Simulation summary

We ran r2SCAN meta-GGA on Y2CuZn (space group Fm-3m) (remark: metallic, and in good metals electrons carry most of the heat) and found that its B/G is 2.03, its longitudinal elastic wave velocity (v_l) is 4.42 km s⁻¹, its v_t is 2.41 km s⁻¹, its average sound speed v_avg is 2.69 km s⁻¹, its θ_Debye is 287 K and its minimum lattice thermal conductivity κ_min is 0.66 W/(m·K).

We ran r2SCAN meta-GGA on Sc2HfNi4Ge2Si2 (space group Immm) and found that its DOS at the Fermi level is 0.54 per eV per atom.

We ran HSE06 hybrid DFT on RbGe2VCl8 (space group P-1) and found that its theoretical min. direct gap is 2.44 eV.

When sarabauite CaSb10O10S6 is calculated with r2SCAN meta-GGA, the electric field gradient V_zz at Ca is 1.97 ×10²¹ V/m², the electric field gradient asymmetry η at the calcium nucleus is 0.68, the magnitude of the Ca quadrupole coupling constant is 1.94 MHz and the highest Ca NQR frequency is 0.395 MHz.

When ZnBeTe2 (space group Cm) is calculated with r2SCAN with spin–orbit coupling, the VB spin splitting is 0.00 meV, the valence-band spin-splitting strength α_v is 0.22 eV Å and the conduction-electron spin splitting is 14 meV.

When CaCoF5 (space group C2/m) is calculated with HSE06 hybrid DFT, the highest Co on-site moment magnitude within atom-centered spheres is 3.17 μ_B and the highest F on-site moment magnitude within atom-centered spheres is 0.14 μ_B.

When NaCeMgCl6 (space group P-31c) is calculated with r2SCAN+U shifted to the HSE06 gap, the index of refraction at 589 nm for light polarized perpendicular to the c-axis is 1.64 and the refractive index for 589 nm light polarised parallel to the c-axis is 1.61.

We ran r2SCAN+U on CaCoTeO6 (space group C2) and found that its average Bader volume per Ca atom is 12.3 Å³, its average Bader volume per Co atom is 6.7 Å³, its average Bader volume per Te atom is 8.5 Å³ and its average Bader volume per O atom is 13.8 Å³.

We ran r2SCAN+U on vanadium(IV) carbonate (space group C2/c) and found that its effective density of states in the valence band at room temperature is 1.2e+20 cm^-3, its VB1–VB2 splitting in the spin channel of the VBM is 0.00 eV and its depth of the opposite-spin valence-band top below the VBM is 0.76 eV.

When TiSnSi2Se6 (space group P-31c) is calculated with r2SCAN+rVV10, the mean atomic volume is 24.8 Å^3/atom.

We ran r2SCAN meta-GGA on KTi6S8 (space group P-3) and found that its plasma energy ħω_p is 2.14 eV, its v_F,rms is 2.67 ×10⁵ m/s, its bulk resistivity × electron mean free path is 32.6 ×10⁻¹⁶ Ω m², its lowest plasma frequency ω_p is 1.90 eV, its highest plasma frequency ω_p in any direction is 2.55 eV and its figure of merit ρλ along the optimal transport axis is 24.0 ×10⁻¹⁶ Ω m².

We ran a fit to the RPA's screening (on r2SCAN's bands) on MgGa2Te4 (space group I-4) and found that its range-separation parameter is 1.12 Å⁻¹.

When Co3Te8 (space group R-3) is calculated with r2SCAN+rVV10, the magnetic moment per atom is 0.08 μB per atom.

When Nb4SnGeC2 (space group P-6m2) is calculated with r2SCAN meta-GGA, the lightness in the CIE L*a*b* color space is 76, the a* is 0.00, the colour coordinate b* is 2 and the CIE 1976 a,b chroma is 2.

When CaSbS2Br (space group C2/m) is calculated with r2SCAN+rVV10, the hole effective mass along the b axis is 1.7 m0, the hole mass 5° off the a-axis is 1.9 m0 and the m_h* (5° from c*) is 5.4 m0.

We ran r2SCAN+rVV10 with HSE06 band edges on the Li_Zn defect in MgHgZn2Se4 (space group I-42m) (in the growth limit that most favours this defect) (remark: further charges may be stable) and found that its charge-state +1 formation energy (E_F at the VB maximum) is 1.22 eV, its charge-state 0 formation energy (E_F at the VB maximum) is 0.96 eV and its charge-state -1 formation energy (E_F at the VB maximum) is 1.17 eV.

We ran rev-vdW-DF2 on Zr2TaSiC4 (space group P3m1) (-1.5% isotropic strain within the (11-20) plane) and found that its electronic DOS in a window of about ±0.2 eV centered on the Fermi energy is 0.384 states/eV per atom.

We ran r2SCAN+U on NiIn3O6 (space group P-1) and found that its magnetic moment per atom is 0.00 μB per atom.

When electrons in SrTa2O6 (space group P4/mmm) is calculated with HSE06 with spin–orbit coupling, the Seebeck coefficient α for a doping density of 1e+18/cm³ at 600 K is -558 μV/K, the Seebeck coefficient α for a doping density of 1e+19/cm³ at 600 K is -361 μV/K, the Seebeck coefficient α for a doping density of 1e+20/cm³ at 600 K is -176 μV/K and the Seebeck coefficient α for a doping density of 1e+21/cm³ at 600 K is -46 μV/K.

We ran r2SCAN meta-GGA on Ta3P6TeO24 (space group R3) and found that its opposite-spin valence band edge below the VBM is 3.43 eV and its absolute difference between majority- and minority-spin CBM energies is 0.10 eV.

We ran r2SCAN shifted to the HSE06 gap on Cu2ZrTeSe2 (space group C2/m) and found that its theoretical optical absorption onset relative to E_g is 0.31 eV, its optical absorption edge at 10 μm⁻¹ (direct transitions only) is 1.51 eV, its direct absorption coefficient at 589 nm is 21 per μm and its photovoltaic efficiency limit of a 0.5 μm film from direct optical transitions is 13.0 %.

When the Ta_Li defect in ferroelectric LN (space group R3c) is calculated with DD-RSH-CAM, the 300 K emission peak width (FWHM) for capture of a VBM hole by the +3 charge state is 0.69 eV.

We ran r2SCAN meta-GGA on LaY2Cu2 (space group P4/mbm) and found that its plasma energy ħω_p is 3.43 eV, its v_F,rms is 2.94 ×10⁵ m/s, its bulk resistivity × electron mean free path is 13.3 ×10⁻¹⁶ Ω m², its lowest plasma frequency ω_p is 3.38 eV, its highest plasma frequency ω_p in any direction is 3.53 eV and its figure of merit ρλ along the optimal transport axis is 13.0 ×10⁻¹⁶ Ω m².

When Nb12CuSn3 (space group Pmmm) is calculated with r2SCAN meta-GGA, the average Bader volume per Nb atom is 17.3 Å³, the average Bader volume per Cu atom is 16.3 Å³ and the average Bader volume per Sn atom is 22.1 Å³.

When Co7NiSi16 (space group Fm-3m) is calculated with r2SCAN meta-GGA, the mean atomic volume is 12.5 Å^3/atom.

When Eu2Mo4O15 (space group P-1) is calculated with r2SCAN shifted to the HSE06 gap, the optical absorption edge at 1 μm⁻¹ (direct transitions only) is 2.87 eV, the theoretical optical absorption onset relative to E_g is 0.00 eV, the optical absorption edge at 10 μm⁻¹ (direct transitions only) is 5.85 eV, the direct absorption coefficient at 589 nm is 0.00 per μm and the photovoltaic efficiency limit of a 0.5 μm film from direct optical transitions is 5.9 %.

We ran r2SCAN+rVV10 shifted to the HSE06 gap on K4AgAuP2 (space group C2/m) and found that its theoretical optical absorption onset relative to E_g is 0.40 eV, its optical absorption edge at 10 μm⁻¹ (direct transitions only) is 2.29 eV, its direct absorption coefficient at 589 nm is 3.5 per μm and its photovoltaic efficiency limit of a 0.5 μm film from direct optical transitions is 20.0 %.

We ran r2SCAN+rVV10 on La7RuBr12 (space group R-3) and found that its theoretical min. direct gap is 0.36 eV.

We ran r2SCAN meta-GGA on Sm3FeAlS7 (space group P63) and found that its B/G is 2.09, its longitudinal elastic wave velocity (v_l) is 4.68 km s⁻¹, its v_t is 2.53 km s⁻¹, its average sound speed v_avg is 2.82 km s⁻¹, its θ_Debye is 303 K and its minimum lattice thermal conductivity κ_min is 0.70 W/(m·K).

When Ti4Mn2Ga3C3 (space group C2/c) is calculated with r2SCAN meta-GGA, the magnetic moment per atom is 0.43 μB per atom.

We ran r2SCAN+rVV10 on 3R-molybdenum diselenide and found that its average Bader volume per Mo atom is 13.8 Å³ and its average Bader volume per Se atom is 24.1 Å³.

We ran r2SCAN meta-GGA on Ba3WO5Cl2 (space group Cmcm) (remark: without LO-TO splitting) and found that its highest optical phonon frequency at Γ is 927 1/cm.